{"formula": "W2TaTi", "sg": "P4mm", "xc": "optB88-vdW", "unit cell volume (Z = 1) [Å³]": 66.46, "volume per atom [Å³]": 16.61}
{"formula": "Sc4AsP3S8Se8", "sg": "C2", "xc": "GGA-PBEsol", "conventional cell volume (Z = 2) [Å³]": 1159, "volume per atom [Å³]": 24.14}
{"formula": "ordered Sn0.25Ge0.125Si0.625", "sg": "Ima2", "xc": "GGA-PBEsol", "unit-cell volume [Å³]": 757.4, "number of atoms in the cell": 32}
{"formula": "TiZrN", "sg": "C2/m", "xc": "PET-OMat-S (machine-learned potential)", "volume of the unit cell (Z = 4) [Å³]": 173.7}
{"formula": "CGe13Si2", "sg": "P3m1", "xc": "PET-OMAD-S (machine-learned potential)", "volume of the unit cell (16 atoms) [Å³]": 335.4, "volume per atom [Å³]": 20.96}
{"formula": "AlCd2NaS4", "sg": "I-42m", "xc": "AM05", "unit cell volume [Å³]": 384.0, "number of atoms in the cell": 16, "volume per atom [Å³]": 24.00}
{"formula": "AlCu", "sg": "Pnma", "xc": "r2SCAN meta-GGA", "unit-cell volume [Å³]": 106.4, "number of atoms in the cell": 8}
{"formula": "Ti2P5O16", "sg": "P2/c", "xc": "r2SCAN meta-GGA", "unit cell volume [Å³]": 661.0, "number of atoms in the cell": 46}
{"formula": "TiVCr4", "sg": "F-43m", "xc": "revTPSS", "unit cell volume (Z = 4) [Å³]": 300.4, "volume per atom [Å³]": 12.52}
{"formula": "GaAg3SrSe4", "sg": "Pca2_1", "xc": "r2SCAN+rVV10", "unit-cell volume [Å³]": 1823, "number of atoms in the cell": 72, "volume per atom [Å³]": 25.32}
{"formula": "Pd2TmSb", "sg": "Fm-3m", "xc": "GGA-PBE", "unit cell volume (16 atoms) [Å³]": 309.9, "volume per atom [Å³]": 19.37}
{"formula": "ZnPtCa2", "sg": "Amm2", "xc": "r2SCAN meta-GGA", "unit cell volume (8 atoms) [Å³]": 194.8}
{"formula": "GdCuAl3", "sg": "I4mm", "xc": "r2SCAN meta-GGA", "unit cell volume (Z = 2) [Å³]": 182.6}
{"formula": "PbAl2", "sg": "I4/mmm", "xc": "rev-vdW-DF2", "remark": "doubtful: it relaxed to a cell whose proportions differ from the given one's by over 8%", "cell volume V (6 atoms) [Å³]": 141.3}
{"formula": "ZnHg4Hf2", "sg": "P4/mmm", "xc": "r2SCAN meta-GGA", "cell volume (7 atoms) [Å³]": 146.4, "volume per atom [Å³]": 20.92}
{"formula": "SrB2S4", "sg": "R-3", "xc": "r2SCAN meta-GGA", "cell volume V (hexagonal axes, 63 atoms) [Å³]": 1423, "volume per atom [Å³]": 22.58}
{"formula": "GeZrO4", "sg": "P4/nbm", "xc": "GGA-PBE", "unit cell volume [Å³]": 127.1, "number of formula units Z": 2}
{"formula": "rock-salt InSb", "sg": "Fm-3m", "xc": "r2SCAN meta-GGA", "unit cell volume (8 atoms) [Å³]": 225.8}
{"formula": "LiGeAs", "sg": "R3m", "xc": "GGA-PBEsol", "volume of the unit cell (hexagonal axes, 9 atoms) [Å³]": 177.8}
{"formula": "NbO4C", "sg": "P4_2/mnm", "xc": "r2SCAN+rVV10", "cell volume V (Z = 4) [Å³]": 352.8}
{"formula": "Ta3Pt5", "sg": "Cmmm", "xc": "GGA-PBEsol", "volume of the conventional unit cell [Å³]": 251.2, "number of formula units Z": 2}
{"formula": "PtCuSrGe2", "sg": "I-4m2", "xc": "GGA-PBEsol", "cell volume V [Å³]": 188.7, "number of atoms in the cell": 10}
{"formula": "CoB", "sg": "R-3m", "xc": "r2SCAN meta-GGA", "volume of the unit cell (hexagonal axes, 12 atoms) [Å³]": 99.60, "volume per atom [Å³]": 8.300}
{"formula": "ordered LuGaPSb0.5As0.5", "sg": "P2", "xc": "r2SCAN+rVV10", "conventional cell volume (8 atoms) [Å³]": 183.3}